Simulation summary

compound & symmetry & method & remark & result \\
\hline
GaOsGe & P4/nmm & r2SCAN & - & cell volume V 97.62 Å³; number of atoms in the cell 6; volume per atom 16.27 Å³ \\
Ge$_{3}$Si & P$\bar{4}$m2 & PBEsol & - & conventional cell volume 87.95 Å³; number of formula units Z 1 \\
NiV3S6 & P-1 & r2SCAN & - & unit cell volume 167.1 Å³; number of atoms in the cell 10 \\
InAg$_{2}$ScS$_{4}$ & P2/m & PBEsol & - & unit cell volume (8 atoms) 183.6 Å³ \\
cubic double perovskite WZnSr$_{2}$O$_{6}$ & - & PET-OMat-S (machine-learned potential) & - & unit cell volume (Z = 4) 525.0 Å³ \\
diamond (C) & - & PBE & - & volume of the conventional unit cell (8 atoms) 45.63 Å³ \\
Ge$_{12}$Sb & C2/m & r2SCAN+rVV10 & - & conventional cell volume (Z = 4) 1233 Å³ \\
Pt2NiPdGe2 & P-4m2 & MACE-MPA-0 (machine-learned potential) & - & volume of the conventional unit cell 88.84 Å³; number of atoms in the cell 6; volume per atom 14.81 Å³ \\
Cd2V3NiO8 & P-1 & PBE+U & - & unit-cell volume 171.2 Å³; number of atoms in the cell 14; volume per atom 12.23 Å³ \\
LaGa & Pm-3m & PBEsol & - & unit cell volume (2 atoms) 51.09 Å³ \\
Cs2Rb2Ag2PAs & Pm & r2SCAN & - & unit cell volume 273.3 Å³; number of formula units Z 1 \\
Ba$_{2}$CN$_{2}$BrCl & P1 & PBEsol & doubtful: it relaxed to a cell whose proportions differ from the given one's by over 8% & unit-cell volume (Z = 1) 175.8 Å³ \\